Computed values

Within EAM (force field), ZrFe<sub>4</sub>Au intermetallic (F-43m, no. 216) is found to have a unit cell volume (Z = 4) of 322.6 Å³.

Within PBEsol, AuZn<sub>3</sub> intermetallic (Pm-3m, no. 221) is found to have a unit cell volume of 58.33 Å³ and a number of atoms in the cell of 4.

VO2F (Cc) was studied in r2SCAN, where its unit cell volume (Z = 8) equals 364.8 Å³.

VOCl (Pmmn, no. 59) was studied in r²SCAN+D3(BJ), where its unit cell volume (Z = 2) equals 97.94 Å³.

AlZnBaKTe<sub>4</sub> (I222, no. 23) was studied in r²SCAN+rVV10, where its unit cell volume equals 499.4 Å³, its number of formula units Z equals 2 and its volume per atom equals 31.21 Å³.

FeCoB<sub>2</sub> (iron cobalt boride) (Pmn2<sub>1</sub>, no. 31) was studied in MACE-MPA-0 (machine-learned potential), where its unit cell volume (Z = 2) equals 61.77 Å³.

HfNiSi<sub>3</sub> (hafnium nickel silicide) (P2/m, no. 10) was studied in HSE06, where its unit cell volume (10 atoms) equals 146.5 Å³.

Within PET-MAD-S 1.6 (machine-learned potential), PbCdSn2Se4 (Cmmm) is found to have a unit cell volume of 426.7 Å³ and a number of atoms in the cell of 16.

Within PBE, Ta<sub>3</sub>SiC<sub>4</sub> (P-43m, no. 215) is found to have a unit cell volume (8 atoms) of 106.6 Å³.

Be2TeSe (P-4m2) was studied in r²SCAN+rVV10, where its unit cell volume equals 393.0 Å³ and its number of formula units Z equals 5.

Y<sub>2</sub>CoRh<sub>2</sub>Ge (yttrium cobalt rhodium germanide) (C2/m, no. 12) was studied in HSE12, where its unit cell volume equals 202.0 Å³ and its number of atoms in the cell equals 12.

Within r2SCAN, Ba<sub>2</sub>K<sub>2</sub>SCl<sub>4</sub> (C2/m, no. 12) is found to have a unit cell volume of 661.5 Å³ and a number of atoms in the cell of 18.

Within r²SCAN+rVV10, thortveitite-type Ca<sub>2</sub>As<sub>2</sub>O<sub>7</sub> is found to have a unit cell volume (Z = 2) of 313.3 Å³ and a volume per atom of 14.24 Å³.

Within PET-OMAD-S (machine-learned potential), WS3 (P4/nmm) is found to have a unit cell volume of 227.7 Å³ and a number of atoms in the cell of 8.

K<sub>3</sub>Au<sub>3</sub>Bi<sub>2</sub> intermetallic (R-3m, no. 166) was studied in r²SCAN+rVV10, where its unit cell volume (hexagonal axes) equals 721.0 Å³, its number of formula units Z equals 3 and its volume per atom equals 30.04 Å³.

Hf<sub>2</sub>WPt intermetallic (Fm-3m, no. 225) was studied in PBEsol, where its unit cell volume (Z = 4) equals 280.8 Å³.

HfTaTi3Ir (R3m) was studied in PBEsol, where its unit cell volume (hexagonal axes) equals 303.0 Å³ and its number of atoms in the cell equals 18.

Within SevenNet-0 (machine-learned potential), Cu<sub>2</sub>AlGaS<sub>4</sub> (copper aluminum gallium sulfide) (P-3m1, no. 164) is found to have a unit cell volume (8 atoms) of 155.0 Å³.

Within PET-MAD-S 1.6 (machine-learned potential), ZnSe (zinc selenide) is found to have a unit cell volume (8 atoms) of 181.8 Å³.

fluorite CaF<sub>2</sub> was studied in PBE, where its unit cell volume (Z = 4) equals 167.4 Å³.

Cs<sub>3</sub>H<sub>2</sub>F (Immm, no. 71) was studied in r2SCAN, where its unit cell volume (Z = 2) equals 362.3 Å³ and its volume per atom equals 30.19 Å³.

Within r²SCAN+rVV10, Ba<sub>3</sub>InAs<sub>3</sub> (barium indium arsenide) (Pnma, no. 62) is found to have a unit cell volume (Z = 4) of 931.8 Å³.

CaFe<sub>2</sub>O<sub>4</sub> (calcium iron oxide) (Cmcm, no. 63) was studied in r²SCAN+U, where its unit cell volume equals 300.2 Å³, its number of atoms in the cell equals 28 and its volume per atom equals 10.72 Å³.

Within r2SCAN, Ni<sub>2</sub>TiIn intermetallic (P4/mmm, no. 123) is found to have a unit cell volume of 57.24 Å³, a number of formula units Z of 1 and a volume per atom of 14.31 Å³.

Within r2SCAN, Ta4Mo2Ni16Ge7 (I4/mmm) is found to have a unit cell volume of 726.2 Å³ and a number of atoms in the cell of 58.

Within r2SCAN, SnV<sub>16</sub>S<sub>24</sub> (tin vanadium sulfide) (P-31m, no. 162) is found to have a unit cell volume (41 atoms) of 687.2 Å³.

Within PET-OMAD-S (machine-learned potential), SiP<sub>2</sub>O<sub>7</sub> (P6<sub>3</sub>/m, no. 176) is found to have a unit cell volume of 235.4 Å³, a number of formula units Z of 2 and a volume per atom of 11.77 Å³.

Within PBE+D3(BJ), CuSb<sub>2</sub>GaS<sub>5</sub> (P3m1, no. 156) is found to have a unit cell volume (9 atoms) of 177.9 Å³.

Within PBEsol, CaPb<sub>4</sub>Se<sub>5</sub> (calcium lead selenide) (I4/m, no. 87) is found to have a unit cell volume of 558.3 Å³ and a number of atoms in the cell of 20.

B11 CuTi was studied in HSE06, where its unit cell volume (Z = 2) equals 56.99 Å³.

Within LDA, SnGe<sub>6</sub>S<sub>3</sub>Te<sub>4</sub> (Cm, no. 8) is found to have a unit cell volume of 666.3 Å³, a number of atoms in the cell of 28 and a volume per atom of 23.80 Å³.

GdYAgIn intermetallic (F-43m, no. 216) was studied in r2SCAN, where its unit cell volume equals 412.2 Å³, its number of atoms in the cell equals 16 and its volume per atom equals 25.76 Å³.